Calculated properties

When Hf2V2CN3 (P4/mmm) is calculated with LDA (remark: doubtful; another spin order may be lower), the net magnetic moment is 0.67 μB per formula unit.